Computed values

r²SCAN gives Al3BC (Pnma, orthorhombic) a calculated energy band gap of 0.71 eV.